Hg$_{x}$Pb$_{1-x}$Te (x = 0.939) [F-43m, no. 216], random-alloy phase | r²SCAN+rVV10 (remark: The cell didn't keep the structure that is given, since its atoms moved up to 2.0 Å from their sites, so its values are those of a distorted form; The semilocal gap was 0.24 eV narrower at other k-points than at the end members' valleys, so the gap is too wide by about that) | volume per atom 34.8 Å^3/atom
orthorhombic FeNa$_{2}$Cl$_{4}$ [Pbam, no. 55] | r²SCAN+U shifted to the HSE06 gap | refractive index for 589 nm light polarised parallel to the a-axis 1.73 | RI at 589 nm (along b) 1.75 | refractive index n in the crystallographic c direction at λ = 589 nm 1.75
tetragonal MoEuO$_{4}$ [I4$_{1}$/a, no. 88] | r²SCAN | avg. Bader charge (Eu) 1.83 e | avg. Bader charge (Mo) 2.68 e | avg. Bader charge (O) -1.13 e
PdRh3Te6 [R3] | r²SCAN | heat of formation -0.39 eV/atom
monoclinic Ba$_{2}$SbO$_{2}$SBr [P2$_{1}$/m, no. 11] | r²SCAN+rVV10 | oxygen 2p occupation number per atom 5.2 | O 2p-band center vs. VBM (occupied states) -2.29 eV | sulfur 3p occupation number per atom 5.1 | S 3p-band center vs. VBM (occupied states) -1.17 eV | bromine 4p occupation number per atom 5.7 | Br 4p-band center vs. VBM (occupied states) -1.93 eV
triclinic HfK$_{4}$S$_{4}$ [P-1, no. 2] | r²SCAN+rVV10 shifted to the HSE06 gap | threshold energy for direct absorption of 1 per micrometer 4.47 eV | theoretical optical absorption onset relative to E$_{g}$ 0.35 eV | threshold energy for direct absorption of 10 per micrometer 4.61 eV | coefficient of direct absorption for 589 nm light 0.00 per μm | ideal solar cell efficiency η (thickness L = 0.5 μm, direct absorption) 0.0 %
Ca2PtAg [Fm-3m] | r²SCAN+rVV10 | net magnetic moment μ 0.00 μ_B/atom
C6Cl8O4 [P-1] | r²SCAN+D3(BJ) (remark: doubtful) | hole eff. mass (directional harmonic avg.) 6.394 m0